Computed values

Formula, Symmetry, Theory, Result
orthorhombic CsAgHgS₂, "Cmme, no. 67", r²SCAN+rVV10, minimum Ag–S interatomic distance 2.36 Å; minimum Hg–S interatomic distance 2.62 Å; minimum Cs–S interatomic distance 3.54 Å
tetragonal ordered Cs₀.₈K₀.₂Br, "I4/mmm, no. 139", r²SCAN+rVV10, minimum K–Br interatomic distance 3.33 Å; minimum Cs–Br interatomic distance 3.49 Å